First-principles data

V<sub>6</sub>AlGe (No. 200) by r²SCAN+rVV10 -> unit cell volume (Z = 1) 107.0 Å³
Ta3Ti5Si8 (Pmm2) by PET-OMat-S (machine-learned potential) -> unit cell volume (16 atoms) 245.1 Å³, volume per atom 15.32 Å³
Mg<sub>7</sub>S<sub>2</sub>Se<sub>3</sub>Te<sub>2</sub> (No. 160) by r²SCAN -> unit cell volume (hexagonal axes, Z = 3) 1141 Å³
C<sub>54</sub>H<sub>58</sub>Sn<sub>2</sub> (No. 2) by rVV10 -> unit cell volume 1053 Å³, number of formula units Z 1
α-elemental tin (No. 227) by PBEsol -> unit cell volume 280.5 Å³, number of atoms in the cell 8
Sc4GaPS2 (P2/m) by HSE06 -> unit cell volume (Z = 1) 149.9 Å³, volume per atom 18.74 Å³
LaZr<sub>2</sub>Ga<sub>2</sub> (No. 69) by PBEsol -> unit cell volume (20 atoms) 456.3 Å³, volume per atom 22.81 Å³
MgIn<sub>2</sub>SnO<sub>6</sub> (No. 187) by PBEsol -> unit cell volume 126.7 Å³, number of formula units Z 1, volume per atom 12.67 Å³
Cu<sub>3</sub>PS<sub>4</sub> (copper(I) tetrathiophosphate) (No. 215) by r²SCAN -> unit cell volume 137.3 Å³, number of atoms in the cell 8, volume per atom 17.16 Å³
AgCu<sub>2</sub>PTe<sub>4</sub> (No. 39) by PBEsol (remark: doubtful: it relaxed to a cell whose proportions differ from the given one's by over 8%) -> unit cell volume (Z = 4) 839.7 Å³
Ni<sub>3</sub>SnN (No. 221) by HISS -> unit cell volume 56.41 Å³, number of atoms in the cell 5, volume per atom 11.28 Å³
BaMg<sub>2</sub>Cu<sub>2</sub> (No. 139) by HSE12s -> unit cell volume (Z = 2) 249.0 Å³
Rh<sub>2</sub>ZnGe (No. 225) by r²SCAN -> unit cell volume (16 atoms) 215.4 Å³, volume per atom 13.46 Å³
SnGe2SeTeS (Cm) by HSE06 (remark: doubtful: it relaxed to a cell whose proportions differ from the given one's by over 8%) -> unit cell volume (Z = 4) 622.9 Å³, volume per atom 25.95 Å³
AgVF<sub>5</sub> (No. 15) by r²SCAN+U -> unit cell volume 405.4 Å³, number of atoms in the cell 28
Pt2HfSi (P21/m) by PBE -> unit cell volume 137.9 Å³, number of formula units Z 2
PtAl<sub>3</sub> (No. 164) by revTPSS -> unit cell volume 62.05 Å³, number of atoms in the cell 4, volume per atom 15.51 Å³
Zn<sub>2</sub>Sn<sub>2</sub>As<sub>3</sub>Sb (No. 5) by SG4 -> unit cell volume 421.5 Å³, number of formula units Z 2
CaMg<sub>2</sub>Sb<sub>2</sub> (No. 164) by PET-OMAD-S (machine-learned potential) -> unit cell volume (5 atoms) 138.4 Å³
CrPd<sub>3</sub> (No. 139) by TM -> unit cell volume (Z = 4) 230.3 Å³
Tm<sub>3</sub>PbGe (No. 221) by r²SCAN -> unit cell volume 157.3 Å³, number of atoms in the cell 5
Sr2MnO3Br (P4/nmm) by r²SCAN+U+rVV10 -> unit cell volume (14 atoms) 232.7 Å³
Nd<sub>2</sub>EuVSe<sub>6</sub> (No. 58) by r²SCAN -> unit cell volume (Z = 4) 992.4 Å³
spinel magnesium gallium oxide by PET-OMAD-S (machine-learned potential) -> unit cell volume (Z = 8) 585.5 Å³
CaHf<sub>2</sub>Pt<sub>3</sub> (No. 123) by MACE-MPA-0 (machine-learned potential) -> unit cell volume 119.8 Å³, number of atoms in the cell 6
WN (tungsten mononitride) (No. 186) by r²SCAN -> unit cell volume (Z = 8) 162.1 Å³
CePtAl (Pnma) by r²SCAN -> unit cell volume 251.3 Å³, number of formula units Z 4
PdVO<sub>4</sub> (No. 109) by r²SCAN -> unit cell volume 246.0 Å³, number of atoms in the cell 24, volume per atom 10.25 Å³
AlIn<sub>2</sub>Ga<sub>3</sub>P<sub>6</sub> (No. 8) by revPBE+D3(BJ) -> unit cell volume 519.1 Å³, number of atoms in the cell 24
NaUCl<sub>4</sub> (No. 12) by r²SCAN+rVV10 -> unit cell volume 338.2 Å³, number of formula units Z 2
Cd2HgZnSe3S (Pmm2) by MACE-MPA-0 (machine-learned potential) -> unit cell volume (8 atoms) 220.3 Å³
La<sub>4</sub>TiTeSe<sub>2</sub> (No. 139) by SevenNet-0 (machine-learned potential) -> unit cell volume 509.9 Å³, number of formula units Z 2, volume per atom 31.87 Å³